Compound & Symmetry & Case & Functional & Remark & Result \\
\hline
Fr2NaInBr6 & Fm-3m & - & HSE06 & - & theoretical energy band gap 3.08 eV \\
SrBiO3 & C2/m & electrons in the conduction band & r2SCAN+SOC & The undoped crystal's own electrons and holes change the coefficient by 10 μV/K or more up to 10¹⁸ per cm³ at 600 K and up to 10¹⁹ at 900 K, and the second set's often at heavier doping and lower temperature too. Those values hang on the gap, and on giving electrons and holes the same relaxation time. r2SCAN usually makes a gap too narrow. HSE06 gives these bands a gap of 0.97 eV & peak relaxation-time-normalized power factor at 300 K 5.7 ×10¹⁰ W/(m K² s); peak relaxation-time-normalized power factor at 600 K 20 ×10¹⁰ W/(m K² s); peak relaxation-time-normalized power factor at 900 K 38 ×10¹⁰ W/(m K² s) \\